Calculated properties

At the r2SCAN+rVV10 level, BiCuTiO4 (space group P21/c) shows a formation energy of -2.03 eV per atom. According to DFT (r2SCAN), monoclinic Ga$_{2}$S$_{3}$ has a single-axis r.m.s. amplitude of vibration of S at 0 K of 5.4 pm, a single-axis r.m.s. amplitude of vibration of S at 300 K of 11.2 pm, a single-axis r.m.s. amplitude of vibration of Ga at 0 K of 4.5 pm and a single-axis r.m.s. amplitude of vibration of Ga at 300 K of 10.7 pm. According to DFT (r2SCAN), AlInCu$_{2}$Se$_{4}$ (space group C2, monoclinic) has a ρ$_{calc}$ of 5.266 g/cm^3 and a mean NN distance of 2.439 Å. According to DFT (r2SCAN), ZnIr$_{3}$Mg$_{2}$Y$_{3}$ (space group Amm2, orthorhombic) has a L* (CIELAB colour) of 80, a colour parameter a* of 2, a color parameter b* of 0.00 and a CIELAB chroma of 2. According to DFT (r2SCAN), LaMg6Ga2 (space group P4/mmm) has an interband imaginary permittivity ε″ at 0.5 eV of 61, an interband imaginary permittivity ε″ at 0.75 eV of 40, an interband imaginary permittivity ε″ at 1 eV of 51, an interband imaginary permittivity ε″ at 1.25 eV of 48, an interband imaginary permittivity ε″ at 1.5 eV of 39 and an interband imaginary permittivity ε″ at 2 eV of 26. According to DFT (r2SCAN), AgYSrS$_{3}$ (space group C2/m, monoclinic) has an EFG tensor eigenvalue V$_{zz}$ for Ag of -6.61 ×10²¹ V/m², an asymmetry parameter η of the Ag EFG tensor of 0.06, an EFG tensor eigenvalue V$_{zz}$ for Sr of 2.67 ×10²¹ V/m², an asymmetry parameter η of the Sr EFG tensor of 0.17, a magnitude of the Sr quadrupole coupling constant of 19.7 MHz and a maximum strontium nuclear quadrupole resonance (NQR) frequency of 3.28 MHz. According to DFT-PBEsol, TiSc$_{4}$AsTe$_{2}$ (space group P2/m, monoclinic) (remark: not the ground state) has a formation energy of -0.65 eV per atom. At the r2SCAN+U level, Co$_{4}$Ca$_{3}$O$_{9}$ (space group P1, triclinic) shows an E above hull of 117 meV atom⁻¹ and a ρ$_{calc}$ of 3.94 g/cm^3. According to hybrid DFT (HSE06), TiCrBa$_{2}$O$_{6}$ (space group I4/mmm, tetragonal) has a calculated VBM–CBM gap of 1.37 eV. According to DFT (r2SCAN), PtMg$_{3}$N (space group Pm-3m, cubic) has an unscreened plasma frequency of 5.31 eV, a Fermi velocity v$_{F}$ (rms) of 7.00 ×10⁵ m/s and a ρ·λ of 12.7 ×10⁻¹⁶ Ω m². According to DFT (r2SCAN), YP$_{2}$ (space group P2$_{1}$/c, monoclinic) has an average QTAIM charge of Y of 1.81 e and an average QTAIM charge of P of -0.90 e. At the DFT (r2SCAN) level, the neutral v$_{\mathrm{In}}$ defect (site 2 of 4) in In$_{6}$P$_{2}$As$_{3}$Sb (space group Pmm2, orthorhombic) (24-atom cell, from the pure elements) (remark: doubtful) shows an E$_{form}$ of 4.17 eV.